Crystal & Space group & Functional & Remark & Magnetic moment [μB/formula unit] \\
\hline
monoclinic Mg₃CoGe₂O₈ & P2₁/c, no. 14 & PBE+U & another spin order may be lower & 3.00 \\
rhombohedral PbPaBr₆ & R3̄, no. 148 & r2SCAN+rVV10 & - & 1.00 \\
tetragonal Co₂Ni₄In₂BC & I4/mmm, no. 139 & PBEsol+SOC & another spin order may be lower & 1.26 \\
D03 Fe₃Si & - & PBEsol & - & 4.78 \\
V2Co5Ni & I4/mmm & r²SCAN & doubtful; another spin order may be lower & 2.71 \\
orthorhombic CdZn₄O₅ & Cmc2₁, no. 36 & HSE06 & - & 0.00 \\
Sr3Lu2O2F8 & C2/m & r²SCAN & - & 0.00 \\
monoclinic Mn₃O₂F₄ & C2, no. 5 & r2SCAN+U & - & 13.00 \\